DFT results

CdI2-type MgI₂ in P3̄m1 (under biaxial strain of +2.4% in the (0001) plane) was studied in GW (G₀W₀@PBE), where its theoretical smallest direct gap equals 4.939 eV.
Within r2SCAN meta-GGA, RaIn₂O₄ in Fd3̄m is found to have a formation energy of -2.01 eV/atom.
Within MS2, delafossite InAgO₂ in R3̄m is found to have a mean electron effective mass of 0.31 m_e.
Within r2SCAN meta-GGA, gamma′-Fe₂Ni₂N is found to have a formation energy of -0.06 eV/atom.